DFT results

Formula; Symmetry; Theory; Result
HgFeZr₂; P4/mmm, no. 123; r2SCAN meta-GGA; "conventional cell volume 77.08 Å³; number of atoms in the cell 4; volume per atom 19.27 Å³"
Fe₃Br₅F₂; C2/m, no. 12; r²SCAN+U+rVV10; conventional cell volume (Z = 4) 956.0 Å³